DFT results

formula; space group; functional; result
ScAl2N3; Cm; PBE; "unit cell volume 283.4 Å³; number of formula units Z 4; volume per atom 11.81 Å³"
La2PbSnO6; P4/mmm; MACE-MPA-0 (machine-learned potential); "unit cell volume 156.4 Å³; number of atoms in the cell 10; volume per atom 15.64 Å³"
Cu2AlPSe4; I-4; r2SCAN+rVV10; "unit cell volume 354.4 Å³; number of atoms in the cell 16"
PbZrF6; Fm-3m; PET-MAD-S 1.6 (machine-learned potential); unit cell volume (Z = 4) 721.0 Å³
PbCd2SnSe4; Pmmm; PBEsol; "unit cell volume (Z = 1) 198.4 Å³; volume per atom 24.81 Å³"
SiGe; P-6m2; M06-SX; "unit cell volume 83.51 Å³; number of formula units Z 2; volume per atom 20.88 Å³"
HfTeH2; R3m; LDA; unit cell volume (hexagonal axes, Z = 3) 155.8 Å³
RuCuAl4; R-3m; PBEsol; unit cell volume (hexagonal axes, Z = 3) 293.1 Å³
ZnCrF4; P21/c; r2SCAN+U; "unit cell volume (48 atoms) 582.2 Å³; volume per atom 12.13 Å³"
CaRh3O6; P21/m; r2SCAN; "unit cell volume (20 atoms) 221.6 Å³; volume per atom 11.08 Å³"
MgCdZnHgS4; Pmm2; PET-OMAD-S (machine-learned potential); "unit cell volume 182.6 Å³; number of atoms in the cell 8; volume per atom 22.83 Å³"
Mn(AsF6)2; P21; r2SCAN+U+rVV10; "unit cell volume 369.9 Å³; number of formula units Z 2"